Calculated properties

r²SCAN predicts that monoclinic K2B12F12 (C2/c, no. 15) has a single-crystal elastic constant C46 of -1.6 GPa. r²SCAN gives Sc2Rh2Ga3 (C2/m) a single-crystal elastic constant C46 of -0.6 GPa. r²SCAN predicts that Ca5Ga2N4 (Cmce) has a single-crystal elastic constant C11 of 151 GPa, a single-crystal elastic constant C12 of 40.9 GPa, a single-crystal elastic constant C13 of 37.7 GPa, a single-crystal elastic constant C22 of 146 GPa, a single-crystal elastic constant C23 of 40.1 GPa and a single-crystal elastic constant C33 of 139 GPa. r²SCAN gives orthorhombic CrFeP2 (Pmc21, no. 26) a single-crystal elastic constant C44 of 146 GPa, a single-crystal elastic constant C55 of 151 GPa and a single-crystal elastic constant C66 of 134 GPa. r²SCAN gives cubic ScIr2Al (Fm-3m, no. 225) a single-crystal elastic constant C11 of 368 GPa, a single-crystal elastic constant C12 of 136 GPa and a single-crystal elastic constant C44 of 122 GPa. r²SCAN gives monoclinic Ti4CoNiP2 (Pm, no. 6) a single-crystal elastic constant C46 of 6.1 GPa. r²SCAN predicts that Bi4O3(BO3)2 (P21/c) has a single-crystal elastic constant C44 of 40.5 GPa, a single-crystal elastic constant C55 of 37.2 GPa, a single-crystal elastic constant C66 of 39.6 GPa, a single-crystal elastic constant C15 of -15.6 GPa, a single-crystal elastic constant C25 of 2.4 GPa and a single-crystal elastic constant C35 of -9.3 GPa. r2SCAN+U predicts that RbFeBP2O8(OH) (P21/c) has a single-crystal elastic constant C44 of 26.0 GPa, a single-crystal elastic constant C55 of 28.7 GPa, a single-crystal elastic constant C66 of 47.5 GPa, a single-crystal elastic constant C15 of 24.4 GPa, a single-crystal elastic constant C25 of 16.8 GPa and a single-crystal elastic constant C35 of 19.2 GPa. r²SCAN gives thortveitite-type In2Ge2O7 a single-crystal elastic constant C44 of 70.5 GPa, a single-crystal elastic constant C55 of 59.7 GPa, a single-crystal elastic constant C66 of 50.4 GPa, a single-crystal elastic constant C15 of 13.1 GPa, a single-crystal elastic constant C25 of 24.9 GPa and a single-crystal elastic constant C35 of 6.4 GPa. r2SCAN+rVV10 predicts that cubic Na6SnI8 (Fm-3m, no. 225) has a single-crystal elastic constant C11 of 35.3 GPa, a single-crystal elastic constant C12 of 7.2 GPa and a single-crystal elastic constant C44 of 7.4 GPa. r²SCAN gives monoclinic Sc2Pd2Ga3Al (Cm, no. 8) a single-crystal elastic constant C46 of 0.2 GPa. r2SCAN+rVV10 predicts that C15H15Br2Cu2N3O3 (P-1) has a single-crystal elastic constant C11 of 22.3 GPa, a single-crystal elastic constant C12 of 7.6 GPa, a single-crystal elastic constant C13 of 6.8 GPa, a single-crystal elastic constant C22 of 42.3 GPa, a single-crystal elastic constant C23 of 13.0 GPa and a single-crystal elastic constant C33 of 36.1 GPa.